First-principles data

CN [Pnnm, orthorhombic] | DFT (r2SCAN) | u_rms(C) along a at 298 K: 0.046 Å | r.m.s. amplitude of vibration of carbon parallel to the b axis at 298 K: 0.048 Å | C c-axis RMS displacement at 298 K: 0.042 Å | u_rms(N) along a at 298 K: 0.045 Å | r.m.s. amplitude of vibration of nitrogen parallel to the b axis at 298 K: 0.056 Å | N c-axis RMS displacement at 298 K: 0.041 Å
Ca2Cu(PO4)2 [C2/m] | DFT (r2SCAN) | m*_DOS (electrons): 9.5 m_0 | Nc at room temperature: 7.3e+20 cm⁻³ | gap to the next-higher conduction band in the same spin channel: 3.02 eV | mh: 7.5 m_0 | hole density-of-states effective mass: 8.3 m_0 | NV (300 K): 6e+20 cm⁻³
Be2VO4 [Cmce] | r2SCAN+U | V/N: 8.1 A^3/atom
UPuO4 [R-3m, rhombohedral] | r2SCAN+U | formation energy: -3.69 eV per atom
Pd2Zn3 [P-3m1, trigonal] | HSE03 | bulk modulus B0: 104 GPa
MgSc2Hf [R-3m, rhombohedral], neutral missing Mg atom, 36 atoms per supercell | DFT (r2SCAN) | density of states N(E) averaged over approximately EF ± 0.4 eV: 1.206 states/eV per atom
C10H10N2 [P2_1, monoclinic] | r2SCAN+rVV10 | calculated VBM–CBM gap: 3.06 eV
ScTiN2 [R-3m, rhombohedral] | DFT (r2SCAN) | ħω_p: 5.69 eV | √⟨v_F²⟩: 6.23 ×10⁵ m/s | product of resistivity and mean free path: 9.88 ×10⁻¹⁶ Ω m² | minimum plasma frequency: 5.59 eV | maximum plasma energy ħω_p: 5.74 eV | ρ0λ along the best axis: 9.87 ×10⁻¹⁶ Ω m²
Pd5Au2Zn [I4/mmm] | DFT (r2SCAN) | product of resistivity and electron mean free path along the least favourable axis: 13.4 ×10⁻¹⁶ Ω m²
MgCu2-type BaPd2 | DFT (r2SCAN) | average Ba vibrational frequency ωav: 87 cm-1 | average Pd vibrational frequency ωav: 108 cm-1
Hf5NiSn3 [P63/mcm], (10-11) surface, ending in Hf2Ni over Sn | DFT (r2SCAN) | WF: 3.70 eV
Ni8Si2P [Immm, orthorhombic] | DFT (r2SCAN) | formation energy: -0.38 eV per atom
Pb3BiV3O12 [Cc, monoclinic] | r2SCAN+D3 | formation energy: -2.10 eV per atom
HfO2, F migration by the interstitial mechanism, polar orthorhombic, charge -1 | RPA+ on HSE06's orbitals (remark: this method missed its lab check) | barrier height for migration in the [1 0 0] direction: 0.84 eV
anatase TiO2, V_Ti-mediated Al_Ti diffusion, 5- charge state | CCSD(T) embedded in RPA+ (remark: The guest and the vacancy have formal charges of one sign, so they may repel, and be kept together only by the definition; this method missed its lab check) | (1 0 -1) in-plane migration barrier: 2.33 eV
TiMo3N4 [Fmm2, orthorhombic] | DFT (r2SCAN) | bulk modulus B0: 355 GPa